Simulation summary

Task: estimate the derived from AMSET without the carriers' screening of phonons (r2SCAN's bands fitted to HSE06's, with spin-orbit coupling), and from the phonons' Boltzmann equation (r2SCAN) result for tetragonal Ru2ZnGa4Ge (ruthenium zinc gallium germanide) (P42/m) (temperature: 300).
Answer: figure of merit zT at 600 K and optimal hole doping, with κl scaled from its 300 K value 0.7